Simulation summary

[r2SCAN+rVV10] FeBSe3 in R-3 (remark: the magnetic order is undecided): magnetic moment per formula unit = 0.00 μB
[r2SCAN+rVV10] KAlSi2S6 in I4/mcm: net magnetic moment = 0.00 μB per formula unit